Computed values

- Rb2PdTe2 (space group Immm): LDA cell volume (10 atoms) 323.9 Å³
- barium strontium sulfide (Ba₂SrS₃) (space group Immm): WC cell volume 364.2 Å³, number of atoms in the cell 12
- Ru₄Rh₂CoNiAl₈ (space group Cmmm): vdW-DF-C09 cell volume 416.4 Å³, number of atoms in the cell 32
- yttrium vanadium boride (YV₃B₂) (space group P6/mmm): PBEsol cell volume (6 atoms) 78.00 Å³
- yttrium zinc gallium oxide (Y₂ZnGa₂O₇) (space group Pnnm): r2SCAN cell volume (Z = 4) 589.0 Å³
- zirconium ruthenium nitride (ZrRuN₂) (space group R-3m): PBE cell volume (hexagonal axes, 12 atoms) 128.1 Å³
- L12 Mn₃Ir (space group Pm-3m): vdW-DF2 cell volume 53.88 Å³, number of atoms in the cell 4
- NpI3 (space group P63/m): r2SCAN (remark: not the ground state) cell volume (8 atoms) 314.3 Å³
- magnesium titanium oxide (Mg₂TiO₄) (space group C2/m): Hartree-Fock+SOC cell volume 160.9 Å³, number of atoms in the cell 14
- HfTiNi₂ intermetallic (space group P2₁/m): PBEsol cell volume 116.1 Å³, number of formula units Z 2
- Sr₄Sb₂Te (space group I-42d): HSE06 cell volume 998.5 Å³, number of formula units Z 4
- hafnium titanium carbide (HfTiC) (space group R3m): PET-MAD-S 1.6 (machine-learned potential) cell volume (hexagonal axes, Z = 3) 132.3 Å³, volume per atom 14.70 Å³
- In₂SeS (space group P-3m1): SevenNet-0+D3(BJ) (machine-learned potential) cell volume 223.9 Å³, number of formula units Z 2
- HfGeH (space group C2/m): r2SCAN cell volume (Z = 4) 164.8 Å³
- barium cobalt silicide (BaCo₂Si) (space group Pmmn): PBEsol cell volume (8 atoms) 155.9 Å³, volume per atom 19.49 Å³
- FeNi₂ intermetallic (space group Cmmm): EAM (force field) cell volume (Z = 4) 124.7 Å³, volume per atom 10.39 Å³
- B2 ZrOs: MACE-MPA-0 (machine-learned potential) cell volume (Z = 1) 35.60 Å³
- ScHfZrTi₅ intermetallic (space group Amm2): MACE-MPA-0 (machine-learned potential) cell volume 307.7 Å³, number of formula units Z 2
- rock-salt RaSe (space group Fm-3m): r2SCAN+rVV10 cell volume 315.1 Å³, number of formula units Z 4, volume per atom 39.39 Å³
- WC-type NbN: LDA cell volume 20.98 Å³, number of atoms in the cell 2
- diamond cubic Si: GFN1-xTB (tight binding) cell volume 175.9 Å³, number of atoms in the cell 8
- bismuth indium selenide (BiInSe₃) (space group Pnma): r2SCAN+rVV10 cell volume (Z = 4) 547.0 Å³, volume per atom 27.35 Å³
- Ca₃Tm₂Ge₃O₁₂ (space group Ia-3d): r2SCAN cell volume (160 atoms) 2064 Å³
- ThSi2-type BaGe₂: r2SCAN0 cell volume (Z = 4) 336.0 Å³